At the r2SCAN+rVV10 level, LaMg(100)/PrMg2(100) shows a work of separation of 1.66 J/m², a shortest distance across of 2.98 Å and a contact potential of 0.12 eV.
According to r2SCAN+rVV10, ZnSe(111)A/La2O2S(0001) has a work of separation of 1.16 J/m², a shortest distance across of 2.03 Å and an interface dipole of 1.29 eV.
At the r2SCAN+rVV10 level, Nb2Se(100)/SiC2N4(110) (remark: this method failed a lab check: work of separation) shows a work of separation of 0.87 J/m².
According to r2SCAN+rVV10, Cmcm BaPdS2(010) on P63/mmc MoSe2(0001) has a work of separation of 0.435 J/m², a shortest distance across of 3.50 Å and an interface dipole of -0.844 eV.
At the r2SCAN+rVV10 level, R32 Ni3S2(10-11) on P63/mmc Pt2B(0001) shows a work of separation of 2.20 J/m², a shortest distance across of 2.31 Å and a contact potential of -0.72 eV.
At the r2SCAN+rVV10 level, ZrS(001)/TiSi(210) shows a work of separation of 1.15 J/m², a shortest distance across of 2.48 Å and a contact potential of -1.18 eV.
At the r2SCAN+rVV10 level, MgAg(111)/LaRh2(111) shows a work of separation of 2.40 J/m², a shortest distance across of 2.45 Å and a contact potential of 0.39 eV.
According to r2SCAN+rVV10, CdZnTe2(100) [zincblende (110)]/LaP(100) has a work of separation of 0.76 J/m², a shortest distance across of 2.59 Å and an interface dipole of 1.34 eV.
At the r2SCAN+rVV10 level, HfSiO4(101)/CsICl2(11-20) shows a work of separation of 0.690 J/m², a shortest distance across of 2.62 Å and an interface dipole of 0.477 eV.
At the r2SCAN+rVV10 level, Mg2SiO4(101)/AgIn5Se8(001) shows a work of separation of 0.669 J/m², a shortest distance across of 2.15 Å and an interface dipole of -0.204 eV.
At the r2SCAN+rVV10 level, I-42m Cu2ZnGeSe4(001) on Fm-3m SrO(100) shows a work of separation of 0.64 J/m², a shortest distance across of 1.90 Å and an interface dipole of 1.26 eV.
At the r2SCAN+rVV10 level, AlF3(10-14)/InGaAs2(112) [zincblende (110)] shows a work of separation of 0.68 J/m², a shortest distance across of 2.03 Å and an interface dipole of 1.59 eV.